r2SCAN+rVV10 gives amorphous 73.4ZrO2-26.6Al2O3 (mol%) (remark: a learned potential made the glass) a constant-volume specific heat (harmonic approximation, 500 K) of 0.653 kJ/(kg K) and a constant-volume specific heat (harmonic approximation, 600 K) of 0.680 kJ/(kg K).
r2SCAN+rVV10 predicts that amorphous 66In2O3·34Ga2O3 (remark: a learned potential made the glass) has a constant-volume specific heat (harmonic approximation, 500 K) of 0.457 kJ/(kg K) and a constant-volume specific heat (harmonic approximation, 600 K) of 0.470 kJ/(kg K).
r2SCAN+rVV10 predicts that amorphous Ge28S56Se16 (remark: a learned potential made the glass) has a constant-volume specific heat (harmonic approximation, 100 K) of 0.261 kJ/(kg K), a constant-volume specific heat (harmonic approximation, 150 K) of 0.338 kJ/(kg K), a constant-volume specific heat (harmonic approximation, 200 K) of 0.387 kJ/(kg K), a constant-volume specific heat (harmonic approximation, 250 K) of 0.417 kJ/(kg K), a constant-volume specific heat (harmonic approximation, 300 K) of 0.436 kJ/(kg K) and a constant-volume specific heat (harmonic approximation, 400 K) of 0.458 kJ/(kg K).
r2SCAN+rVV10 gives amorphous 44.9Al2O3-34.8ZrO2-20.3MgO (mol%) (remark: a learned potential made the glass) a constant-volume specific heat (harmonic approximation, 100 K) of 0.208 kJ/(kg K), a constant-volume specific heat (harmonic approximation, 150 K) of 0.353 kJ/(kg K), a constant-volume specific heat (harmonic approximation, 200 K) of 0.476 kJ/(kg K), a constant-volume specific heat (harmonic approximation, 250 K) of 0.574 kJ/(kg K), a constant-volume specific heat (harmonic approximation, 300 K) of 0.650 kJ/(kg K) and a constant-volume specific heat (harmonic approximation, 400 K) of 0.752 kJ/(kg K).